Computed values

1. CaHf(AsO$_4$)$_2$ in I-4m2, at T = 300 K: r²SCAN frequency ω at which the normalized cumulative κ$_L$ reaches 50% 73 1/cm, frequency ω at which the normalized cumulative κ$_L$ reaches 90% 196 1/cm
2. HfTi$_2$Pd$_4$Sb$_4$ in I-42m, at T = 600 K: r²SCAN frequency ω at which the normalized cumulative κ$_L$ reaches 50% 40 1/cm, frequency ω at which the normalized cumulative κ$_L$ reaches 90% 84 1/cm
3. Ba$_6$ZrS$_8$ in Fm-3m, at T = 300 K: r2SCAN+rVV10 frequency ω at which the normalized cumulative κ$_L$ reaches 50% 29 1/cm, frequency ω at which the normalized cumulative κ$_L$ reaches 90% 84 1/cm
4. ZnNi2O4 in I41/a, at 600 K: r2SCAN+U frequency ω at which the normalized cumulative κ$_L$ reaches 50% 79 1/cm, frequency ω at which the normalized cumulative κ$_L$ reaches 90% 223 1/cm
5. K$_2$Zn$_2$Be$_2$Si$_3$O$_{11}$ in Imma, at T = 600 K: r²SCAN frequency ω at which the normalized cumulative κ$_L$ reaches 50% 54 1/cm, frequency ω at which the normalized cumulative κ$_L$ reaches 90% 394 1/cm
6. AgGaSnSe$_4$ in I-4, at T = 300 K: r2SCAN+rVV10 frequency ω at which the normalized cumulative κ$_L$ reaches 50% 24 1/cm, frequency ω at which the normalized cumulative κ$_L$ reaches 90% 54 1/cm
7. CaZnOSe in P6$_3$mc, at T = 300 K: r²SCAN frequency ω at which the normalized cumulative κ$_L$ reaches 50% 58 1/cm, frequency ω at which the normalized cumulative κ$_L$ reaches 90% 192 1/cm
8. Ba2ScO3F in I4mm, at 300 K: r²SCAN frequency ω at which the normalized cumulative κ$_L$ reaches 50% 54 1/cm, frequency ω at which the normalized cumulative κ$_L$ reaches 90% 324 1/cm